Task: estimate the r2SCAN meta-GGA result for TlNbWO6 [No. 46].
Answer: cell volume V (Z = 4) 569.2 Å³

Q: What does DFT (PBE) give for Ta3SbSe10 [No. 99]?
A: The unit cell volume is 622.0 Å³, the number of formula units Z is 1 and the volume per atom is 44.43 Å³.

Task: estimate the HSE06 hybrid DFT result for MgBeTe2 [No. 122].
Answer: volume of the unit cell 440.5 Å³ and number of atoms in the cell 16

Task: estimate the SCAN result for CaSiN2 [No. 122].
Answer: unit cell volume (16 atoms) 191.5 Å³

Q: What does DFT (PBEsol) give for AgAlSiTe2Se2 [No. 5]?
A: The unit cell volume is 374.5 Å³ and the number of formula units Z is 2.

Task: estimate the DFT (PBEsol) result for Al5P2As2Sb [R3m].
Answer: volume of the conventional unit cell (hexagonal axes) 690.1 Å³ and number of formula units Z 3

Task: estimate the r2SCAN meta-GGA result for Ga2S3 [No. 109].
Answer: unit cell volume (Z = 4) 488.9 Å³

Q: What does MS1 give for CsPS3 [No. 71]?
A: The unit-cell volume (20 atoms) is 676.1 Å³.

Task: estimate the r2SCAN meta-GGA result for Hf3ReOs2N [No. 227].
Answer: unit-cell volume (112 atoms) 1754 Å³ and volume per atom 15.66 Å³

Q: What does rigid-ion Morse (force field) give for θ-Al2O3 [C2/m]?
A: The unit cell volume is 178.7 Å³ and the number of atoms in the cell is 20.

Task: estimate the AM05 result for CaLi2Zn2 [No. 139].
Answer: cell volume V (10 atoms) 199.8 Å³ and volume per atom 19.98 Å³

Q: What does MACE-MPA-0 (machine-learned potential) give for ZrNbTa2Si2 [No. 99]?
A: The unit cell volume is 105.0 Å³ and the number of formula units Z is 1.